{"formula": "Ga2 Ge1 Ni12 Ta1", "sg": "I4/mmm", "xc": "r²SCAN", "cell volume V [Å³]": 361.5, "number of atoms in the cell": 32, "volume per atom [Å³]": 11.30}
{"formula": "Br1 La5 Sb3", "sg": "P6_3/mcm", "xc": "GGA-PBE", "cell volume V [Å³]": 551.0, "number of formula units Z": 2}
{"formula": "zinc-blende HgTe", "xc": "Stillinger-Weber (force field)", "cell volume V (8 atoms) [Å³]": 269.6}
{"formula": "H2 Na6 S1 Te1", "sg": "P4/mmm", "xc": "r²SCAN+rVV10", "cell volume V (Z = 1) [Å³]": 186.6}
{"formula": "KPtF6", "sg": "R-3", "xc": "r²SCAN", "cell volume V (hexagonal axes) [Å³]": 346.3, "number of atoms in the cell": 24}
{"formula": "Mo1 O6 Sc2", "sg": "C2/c", "xc": "r²SCAN", "cell volume V (Z = 4) [Å³]": 418.3}
{"formula": "wurtzite AlP", "xc": "vdW-DF-C09", "cell volume V [Å³]": 83.52, "number of formula units Z": 2, "volume per atom [Å³]": 20.88}
{"formula": "Br1 Cs1", "sg": "P6_3/mmc", "xc": "MACE-MPA-0+D3(BJ) (machine-learned potential)", "cell volume V (4 atoms) [Å³]": 234.7}
{"formula": "Ge2 Hf1 N4", "sg": "P2_1/m", "xc": "GGA-PBE", "cell volume V [Å³]": 198.0, "number of atoms in the cell": 14}
{"formula": "C4 Sc3", "sg": "P4/mnc", "xc": "r²SCAN", "cell volume V (70 atoms) [Å³]": 875.0, "volume per atom [Å³]": 12.50}
{"formula": "Ba4 O15 Pb1 Ti5", "sg": "P4/mmm", "xc": "r²SCAN", "cell volume V (25 atoms) [Å³]": 316.7}
{"formula": "N1 V1 W1", "sg": "P4/nmm", "xc": "GGA-PBEsol", "cell volume V (Z = 2) [Å³]": 65.23, "volume per atom [Å³]": 10.87}
{"formula": "Cu2GeS2Te", "sg": "Imm2", "xc": "GGA-PBEsol", "cell volume V [Å³]": 244.3, "number of formula units Z": 2, "volume per atom [Å³]": 20.35}
{"formula": "C1 Hg1 N1 S1", "sg": "C2/m", "xc": "r²SCAN+D4", "cell volume V (16 atoms) [Å³]": 340.6}
{"formula": "As1 Mg1 Na1", "sg": "F-43m", "xc": "r²SCAN+rVV10", "cell volume V [Å³]": 271.4, "number of formula units Z": 4, "volume per atom [Å³]": 22.62}
{"formula": "Sc2 Zn1", "sg": "Cmcm", "xc": "r²SCAN+SOC", "cell volume V [Å³]": 245.6, "number of formula units Z": 4}
{"formula": "O1 Zr2", "sg": "P-31m", "xc": "r²SCAN+rVV10", "cell volume V [Å³]": 141.9, "number of atoms in the cell": 9}
{"formula": "Au4 P4 Pb1 Sn1", "sg": "Amm2", "xc": "r²SCAN", "cell volume V (Z = 2) [Å³]": 418.2}
{"formula": "Al2 Ge1 Mg1 N4", "sg": "I-42m", "xc": "HSE06", "cell volume V (16 atoms) [Å³]": 176.0}
{"formula": "Fe2 O9 Sr3 Te1", "sg": "P-3m1", "xc": "r²SCAN", "cell volume V (15 atoms) [Å³]": 184.9}
{"formula": "Dy1 O3 Pd1 Rb1", "sg": "Imm2", "xc": "MACE-MPA-0 (machine-learned potential)", "cell volume V (12 atoms) [Å³]": 183.5}
{"formula": "As5 In6 Sb1", "sg": "Pmm2", "xc": "r²SCAN", "cell volume V [Å³]": 355.0, "number of atoms in the cell": 12}
{"formula": "Ag1 Cu3 O2", "sg": "R-3m", "xc": "SevenNet-0 (machine-learned potential)", "cell volume V (hexagonal axes, Z = 3) [Å³]": 252.6}
{"formula": "La4PtSeTe2", "sg": "Imma", "xc": "PET-MAD-S 1.6 (machine-learned potential)", "cell volume V (32 atoms) [Å³]": 1002}
{"formula": "Lu1 O7 Si2 Y1", "sg": "C2", "xc": "MACE-MPA-0 (machine-learned potential)", "cell volume V (Z = 2) [Å³]": 287.4, "volume per atom [Å³]": 13.06}
{"formula": "Bi8O8TeS3", "sg": "C2/m", "xc": "MACE-MPA-0 (machine-learned potential)", "cell volume V (40 atoms) [Å³]": 751.1, "volume per atom [Å³]": 18.78}
{"formula": "Hf5 Te4", "sg": "I4/m", "xc": "r²SCAN", "cell volume V (Z = 2) [Å³]": 436.0}
{"formula": "Y2GaC", "sg": "R-3m", "xc": "PET-OMat-S (machine-learned potential)", "cell volume V (hexagonal axes, Z = 3) [Å³]": 256.6}
{"formula": "TiTaH3", "sg": "Pmm2", "xc": "r²SCAN", "cell volume V (Z = 1) [Å³]": 42.15}
{"formula": "Zr3Ru", "sg": "Immm", "xc": "optB86b-vdW", "cell volume V [Å³]": 157.3, "number of atoms in the cell": 8, "volume per atom [Å³]": 19.66}
{"formula": "Cd2 O7 P2", "sg": "C2/m", "xc": "GGA-PBEsol", "cell volume V (Z = 2) [Å³]": 273.9}
{"formula": "Nb4 Pt1 Zn2", "sg": "Cmmm", "xc": "r²SCAN", "cell volume V [Å³]": 227.8, "number of atoms in the cell": 14, "volume per atom [Å³]": 16.27}